Simulation summary

Task: estimate the r²SCAN+rVV10 result for PdAuF6 (P-1).
Answer: isochoric specific heat at 298 K 0.400 J/(g K)

Q: What does rev-vdW-DF2 give for germanium carbide (GeC) (P63/mmc)?
A: The theoretical band gap is 0.38 eV.

Q: What does DFT-r2SCAN give for Ca3Au2Ga (P4/mmm)?
A: The plasma frequency is 5.61 eV, the rms Fermi velocity is 6.88 ×10⁵ m/s, the resistivity times mean free path is 12.4 ×10⁻¹⁶ Ω m², the lowest plasma frequency is 4.73 eV, the highest plasma frequency is 6.00 eV and the resistivity times mean free path along best axis is 11.0 ×10⁻¹⁶ Ω m².

Q: What does r²SCAN+U give for BaEu2VO5 (Immm)?
A: The net moment is 1.67 μB per atom.